DFT results

Calculations on NiCo3 [Pmmm, orthorhombic] with MACE-MPA-0 (machine-learned potential) yield a min. optical phonon freq. at Γ (imag. as negative) of 145.0 cm⁻¹.